Computed values

Experiment gives Mo2C (hexagonal, P63/mmc) a linear thermal expansion coefficient of 4.1 10⁻⁶/K (in the basal plane, 298 K) and a linear thermal expansion coefficient of 7.5 10⁻⁶/K (along c, 298 K). Calculations on Mo2C in P-31m with r2SCAN yield a thermal expansion at 300 K (a) of 5.1 ppm/K, a thermal expansion at 300 K (b) of 5.1 ppm/K and a thermal expansion at 300 K (c) of 6.6 ppm/K. With r2SCAN, we obtain for β-Ge3N4 in P63/m a thermal expansion at 300 K (a) of 1.5 ppm/K, a thermal expansion at 300 K (b) of 1.5 ppm/K and a thermal expansion at 300 K (c) of 2.0 ppm/K. With r2SCAN, we obtain for MgCN2 (magnesium cyanamide) in R-3m a thermal expansion at 300 K (a) of 15.2 ppm/K, a thermal expansion at 300 K (b) of 15.2 ppm/K and a thermal expansion at 300 K (c) of 3.2 ppm/K. With r2SCAN, we obtain for Nb3Si2 in P4/mbm a thermal expansion at 300 K (a) of 7.1 ppm/K, a thermal expansion at 300 K (b) of 7.1 ppm/K and a thermal expansion at 300 K (c) of 5.3 ppm/K. With r2SCAN, we obtain for orthorhombic ZnSiN2 in Pna21 a thermal expansion at 300 K (a) of 3.4 ppm/K, a thermal expansion at 300 K (b) of 6.0 ppm/K and a thermal expansion at 300 K (c) of 3.4 ppm/K.